| Crystal | Symmetry | Method | Remark | Energy of the lowest plasmon for the best-conducting or the mean polarisation [eV] |
|---|---|---|---|---|
| Li3Cu4S4 | #10 | r2SCAN+rVV10, for the best-conducting or the mean polarisation | - | 1.65 |
| Lu2PtSi | Fm-3m | r2SCAN, for the best-conducting or the mean polarisation | above a zero of ε1 at 2.14 eV that is too damped to count | 15.45 |